Computed values

## LaNiSnSi (#63)
LDA results
density of states within about 0.4 eV of the Fermi energy: 0.410 states/eV per atom